Calculated properties

According to r2SCAN+rVV10, Sn(OH)Br (R3̄, No. 148) has a unit cell volume (hexagonal axes, 72 atoms) of 1709 Å³.

According to revPBE+D3, VCo₃ (P6₃/mmc, No. 194) has a unit cell volume (24 atoms) of 248.9 Å³.

At the AM05 level, BaSr₂CaSeS₃ (Pm, No. 6) shows a unit cell volume of 225.3 Å³, a number of formula units Z of 1 and a volume per atom of 28.16 Å³.

At the PBEsol level, GeScInSe₄ (I4̄m2, No. 119) shows a unit cell volume (Z = 2) of 329.1 Å³.

According to r2SCAN, V₇Mo (R3̄m, No. 166) has a unit cell volume (hexagonal axes) of 654.7 Å³ and a number of formula units Z of 6.

According to r2SCAN, ScOI (Pmmn, No. 59) has a unit cell volume of 143.1 Å³ and a number of formula units Z of 2.

According to LDA, ScIn2AlGaN5 (Cm) has a unit cell volume of 260.0 Å³ and a number of formula units Z of 2.

At the PET-OMat-S (machine-learned potential) level, Ni₈CuAu₂ (C2/m, No. 12) shows a unit cell volume (22 atoms) of 267.9 Å³.

According to HSE12s, TaW₂MoAs₄ (Amm2, No. 38) has a unit cell volume of 257.3 Å³ and a number of formula units Z of 2.

According to HSE06, Ba2PtAu (Amm2) has a unit cell volume (8 atoms) of 256.2 Å³ and a volume per atom of 32.03 Å³.

At the r2SCAN+U level, AgMn₂SnCl₈ (P2/m, No. 10) shows a unit cell volume of 291.7 Å³, a number of atoms in the cell of 12 and a volume per atom of 24.31 Å³.

According to PBEsol, Cd₄MgZn₃S₂Te₆ (Cm, No. 8) has a unit cell volume of 933.2 Å³ and a number of atoms in the cell of 32.

According to r2SCAN, Mg2PdPt (I4/mmm) has a unit cell volume (8 atoms) of 124.3 Å³.

At the MACE-MPA-0 (machine-learned potential) level, SrCdSbH (P3m1, No. 156) shows a unit cell volume of 96.49 Å³, a number of formula units Z of 1 and a volume per atom of 24.12 Å³.

At the PBEsol level, ZnHg₃Te₄ (P4̄3m, No. 215) shows a unit cell volume of 263.5 Å³ and a number of formula units Z of 1.

At the MACE-MPA-0 (machine-learned potential) level, Ca₂Pt₂Ga (C2/m, No. 12) shows a unit cell volume of 216.5 Å³, a number of formula units Z of 2 and a volume per atom of 21.65 Å³.